r²SCAN predicts that CrCoIrAl (F-43m) has a mean Bader atomic volume of chromium of 9.5 Å³, a mean Bader atomic volume of cobalt of 13.0 Å³, a mean Bader atomic volume of iridium of 23.4 Å³ and a mean Bader atomic volume of aluminum of 4.8 Å³.